First-principles data

Si$_{0.63}$Ca$_{0.37}$O$_{x}$N$_{y}$ glass (N/(N+O) = 0.4) / r2SCAN+rVV10 (remark: a learned potential made the glass; this method failed its lab check; its conductivities tend to be low) / Allen-Feldman thermal conductivity at 300 K: 0.907 W/(m K) / thermal diffusivity at 300 K: 0.448 mm²/s